Computed values

pyrochlore Lu2Sn2O7; DFT-HSE06; unit cell volume (Z = 8): 1093 Å³; volume per atom: 12.42 Å³
monoclinic Ag7In3 in C2/m; DFT-PBEsol; unit cell volume (20 atoms): 360.8 Å³; volume per atom: 18.04 Å³